wurtzite-stannite Cu₂CdGeS₄; r2SCAN; highest linear electro-optical (Pockels) coefficient: 2.95 pm/V; (n³r)_max: 67.9 pm/V; max. EO figure of merit n³r/εr (εr parallel to the field): 6.35 pm/V